Calculated properties

Crystal & Method & Remark & Hole barrier [eV] \\
\hline
Sc0.6Ga0.4O1.5/GaN interface & r2SCAN with hybrid band edges & a learned potential made the glass & 0.991 \\
Tl3Hf gate electrode on ZrO2 & r2SCAN with HSE06 band edges & a learned potential made the glass; doubtful & 4.25 \\
Si0.1Hf0.9O2/4H-SiC interface & r2SCAN with hybrid band edges & a learned potential made the glass & 2.24 \\
largely disordered Hf3Pt gate electrode on ZrO2, with 2 interfacial O atoms per nm² & r2SCAN with HSE06 band edges & a learned potential made the glass; doubtful & 4.303 \\
ZrSi gate electrode on HfO2 & r2SCAN with HSE06 band edges & a learned potential made the glass; doubtful & 4.188 \\
amorphous Al0.5Hf0.5O1.27N0.32 on GaN & r2SCAN with hybrid band edges & a learned potential made the glass & 0.541 \\
crystalline Nb3Pt gate electrode on Al2O3, with 4.5 interfacial O atoms per nm² & r2SCAN with HSE06 band edges & a learned potential made the glass; doubtful & 3.952 \\
Sr0.7Ta0.3O1.45/4H-SiC interface & r2SCAN with hybrid band edges & a learned potential made the glass & 2.631 \\
crystalline RuTa gate electrode on HfSiO4, with 7 interfacial O atoms per nm² & r2SCAN with HSE06 band edges & a learned potential made the glass; doubtful & 3.965 \\
crystalline Mo3WN4 gate electrode on Al2O3, with 2 interfacial O atoms per nm² & r2SCAN with HSE06 band edges & a learned potential made the glass; doubtful & 3.764 \\
Al0.9Ba0.1O1.05N0.26/4H-SiC interface & r2SCAN with hybrid band edges & a learned potential made the glass & 1.564 \\
crystalline Ni3Ag gate electrode on Al2O3 & r2SCAN with HSE06 band edges & a learned potential made the glass; doubtful & 3.599 \\
crystalline AlW gate electrode on HfO2, with 2 interfacial O atoms per nm² & r2SCAN with HSE06 band edges & a learned potential made the glass; doubtful & 4.137 \\
Sc2Si2O7/GaN interface & r2SCAN with hybrid band edges & a learned potential made the glass & 1.58 \\
Dy0.9Al0.1O1.5/GaN interface & r2SCAN with hybrid band edges & a learned potential made the glass; 4f levels left out & 1.10 \\
AuGa2 on β-Ga2O3(001) & r2SCAN with HSE06 band edges & this method failed its lab check & 3.45 \\
Lu3Pd gate electrode on HfO2 & r2SCAN with HSE06 band edges & a learned potential made the glass; doubtful & 4.616 \\
Ti3La gate electrode on SiO2 & r2SCAN with HSE06 band edges & a learned potential made the glass; doubtful & 6.057 \\
Ta3In on amorphous HfO2 & r2SCAN with HSE06 band edges & a learned potential made the glass; doubtful & 3.99 \\
cubic Bi12GeO20(110) covered by cubic Cu(110) & r2SCAN+rVV10 with HSE06 band edges & this method failed a lab check: a barrier's change between two metals on one substrate & 2.32 \\
Al0.9In0.1O0.91N0.39/4H-SiC interface & r2SCAN with hybrid band edges & a learned potential made the glass & 1.66 \\
amorphous Nb0.7Pr0.3O1.6N0.4 on GaN & r2SCAN with hybrid band edges & a learned potential made the glass; 4f levels left out & 0.007 \\
Sc0.7B0.3O1.5/4H-SiC interface & r2SCAN with hybrid band edges & a learned potential made the glass & 2.459 \\
Cr3Nb gate electrode on Al2O3 & r2SCAN with HSE06 band edges & a learned potential made the glass; doubtful & 4.39 \\
B0.8Hf0.2O1.6/4H-SiC interface & r2SCAN with hybrid band edges & a learned potential made the glass & 3.433 \\
crystalline TaW gate electrode on HfSiO4 & r2SCAN with HSE06 band edges & a learned potential made the glass; doubtful & 4.201 \\
tetragonal Pb2ZrTiO6(100) [perovskite (110)] covered by orthorhombic Cu3Sn(001) & r2SCAN+rVV10 with HSE06 band edges & this method failed a lab check: a barrier's change between two metals on one substrate & 2.17 \\
Al0.8Sc0.2O1.5/4H-SiC interface & r2SCAN with hybrid band edges & a learned potential made the glass & 2.63 \\
crystalline Hf3Nb gate electrode on ZrO2, with 7 interfacial O atoms per nm² & r2SCAN with HSE06 band edges & a learned potential made the glass; doubtful & 4.372 \\
HfN(100)–ML BiOI interface & r2SCAN+rVV10 with HSE06 band edges & this method failed a lab check: a barrier's change between two contacts, against spectra & 2.889 \\
amorphous Nd0.7Hf0.3O1.65 on GaN & r2SCAN with hybrid band edges & a learned potential made the glass; 4f levels left out & 0.46 \\
crystalline ZrN gate electrode on HfSiO4 & r2SCAN with HSE06 band edges & a learned potential made the glass; doubtful & 5.00 \\